Simulation summary

1. Rb6AlP3 (P21/m): r²SCAN+rVV10 E above hull 0.0 meV/atom, cohesion energy 2.45 eV per atom, density ρ 3.31 g/cm3
2. MgAgAs-type ErAuSn: DFT-r2SCAN (remark: 4f levels left out) E above hull 0.0 meV/atom, density ρ 10.96 g/cm3, heat of formation with spin-orbit effects included -0.966 eV per atom
3. HgCr2Se3S (Imm2): DFT-r2SCAN E above hull 9 meV/atom, cohesion energy 3.30 eV per atom, density ρ 6.23 g/cm3, heat of formation with spin-orbit effects included -0.737 eV per atom
4. K2CeUN4 (P2/m): DFT-r2SCAN E above hull 0.0 meV/atom, cohesion energy 4.96 eV per atom, density ρ 6.09 g/cm3, heat of formation with spin-orbit effects included -1.203 eV per atom
5. NaAlP2O7 (P21/c): DFT-r2SCAN E above hull 0.0 meV/atom, cohesion energy 5.53 eV per atom, density ρ 3.10 g/cm3; vs experiment: NaAlP2O7 (phase not stated): density = 3.103 g/cm³ (monoclinic, X-ray density)
6. Ba5Nb4O15 (P-3m1): DFT-r2SCAN E above hull 0.0 meV/atom, cohesion energy 6.48 eV per atom, density ρ 6.24 g/cm3
7. Cs2CdNp2S6 (C2/m): r²SCAN+rVV10 E above hull 0.0 meV/atom, cohesion energy 4.43 eV per atom, density ρ 5.14 g/cm3, heat of formation with spin-orbit effects included -1.587 eV per atom
8. Cs2LiTiF6 (C2/m): r²SCAN+U E above hull 20 meV/atom, density ρ 4.11 g/cm3
9. Ba2Mn3(SeO3)6 (P21/c): r²SCAN+U E above hull 0.0 meV/atom, density ρ 4.50 g/cm3
10. Ba6Hf5S16 (I4/mmm): r²SCAN+rVV10 E above hull 17 meV/atom, cohesion energy 5.73 eV per atom, density ρ 5.42 g/cm3, heat of formation with spin-orbit effects included -2.171 eV per atom
11. GdMnGe2O7 (Cmme): r²SCAN+U E above hull 0.0 meV/atom, density ρ 6.17 g/cm3
12. Ba2CaCuFe2F14 (C2/c): r²SCAN+U E above hull 0.0 meV/atom, density ρ 4.60 g/cm3
13. Rb2NiCl6 (Fm-3m): r²SCAN+U+rVV10 E above hull 75 meV/atom, density ρ 3.26 g/cm3
14. C20H20I2N8 (P-1): r²SCAN+rVV10 E above hull 294 meV/atom, cohesion energy 4.79 eV per atom, density ρ 1.93 g/cm3, heat of formation with spin-orbit effects included 0.053 eV per atom
15. CsAgNpS3 (Cmcm): r²SCAN+rVV10 E above hull 0.0 meV/atom, cohesion energy 4.48 eV per atom, density ρ 5.88 g/cm3
16. NpHIBr (R3m): r²SCAN+rVV10 E above hull 0.0 meV/atom, cohesion energy 3.93 eV per atom, density ρ 7.10 g/cm3, heat of formation with spin-orbit effects included -1.326 eV per atom